crystal  space group  case  functional  surface energy [J/m²]
Sn2Ti6O(001) slab  #139  -  r2SCAN  1.49
Mn3N  P6322  (10-10) surface  r2SCAN  1.48
MnZr4Si(100) slab  #124  -  r2SCAN  2.20
In2PtMo3Nb6(101) slab  #131  -  r2SCAN  2.18